Simulation summary

crystal; space group; theory; result
In₃GaBi₂; No. 26; r2SCAN+rVV10; "volume of the unit cell 330.7 Å³; number of atoms in the cell 12"
NbC; No. 194; vdW-DF2; "volume of the conventional unit cell (Z = 2) 56.30 Å³; volume per atom 14.08 Å³"
ReMoO₆; No. 129; r²SCAN; "unit-cell volume 216.1 Å³; number of formula units Z 2; volume per atom 13.51 Å³"
CaGa₂O₄; No. 14; r²SCAN; "volume of the conventional unit cell 728.6 Å³; number of formula units Z 8"
CuIn₅Se₄S₄; No. 5; HSE; volume of the conventional unit cell (28 atoms) 749.3 Å³
C₁₈H₈O₂S₂; No. 14; r2SCAN+rVV10; cell volume V (60 atoms) 615.6 Å³
Ba; No. 63; PET-OMAD-S (machine-learned potential); "cell volume 230.8 Å³; number of atoms in the cell 4"
Ga₃BP₄; No. 160; r2SCAN+D4; cell volume (hexagonal axes, 24 atoms) 429.6 Å³
Nb₃Si₅C₈; No. 156; optPBE-vdW; conventional cell volume (Z = 1) 193.2 Å³
NbRuAu; No. 51; r²SCAN; volume of the unit cell (Z = 4) 197.0 Å³
AlAuB₄; No. 191; GGA-PBEsol; "volume of the unit cell 56.12 Å³; number of formula units Z 1"
rock-salt InN; No. 225; r2SCAN+rVV10; "volume of the conventional unit cell 100.7 Å³; number of formula units Z 4"